HSE06 hybrid DFT run on La2Ni3MnSi4 [P-4m2] finished: formation enthalpy = -0.74 eV atom⁻¹
r²SCAN+U run on Ba3CoMn2O9 [C2/m] finished: formation enthalpy = -2.35 eV atom⁻¹
HSE06 hybrid DFT run on rhombohedral Sc4Co2Cu [R-3m] (remark: doubtful: it includes the strain energy of another functional's geometry) finished: formation enthalpy = -0.10 eV atom⁻¹
r2SCAN meta-GGA run on monoclinic GeSe2O6 [P2_1/c] finished: formation enthalpy = -1.12 eV atom⁻¹